Crystal & Space group & System & Functional & Result \\
\hline
TlBeSbCl6 & P3 & - & r2SCAN+rVV10 shifted to the HSE06 gap & refractive index in the long-wavelength limit 1.90; optical dielectric constant 3.59; n at 589 nm 1.95; optical birefringence (λ → ∞) 0.079; birefringence at 589 nm 0.089; ν$_{d}$ 25 \\
RbBrF$_{2}$ & R-3m, no. 166 & at the lattice parameters of CsBrF$_{2}$ & hybrid DFT (HSE06) & calculated band gap E$_{g}$ 4.73 eV \\